First-principles data

glassy AsSbSe (atomic ratio As:Sb:Se = 19:42:39) / r2SCAN with HSE06's shift (remark: a learned potential made the glass) / refractive index at 1550 nm 3.962
2H-SiC in P63mc, Co on Si's site / HSE06 / (+/0) defect level above the top of the valence band 0.82 eV / (+/0) defect level below the bottom of the conduction band 2.34 eV / (0/-) defect level above the top of the valence band 1.19 eV / (0/-) defect level below the bottom of the conduction band 1.97 eV / (-/2-) defect level above the top of the valence band 1.66 eV / (-/2-) defect level below the bottom of the conduction band 1.50 eV
Ta2MnIn in P4/mmm / AM05 (remark: doubtful) / mean Fermi speed 3.530 10⁵ m/s
ordered Cd0.8Mg0.2Se0.2Te0.8 in R3m / HSE06 / computed minimum direct band gap 1.393 eV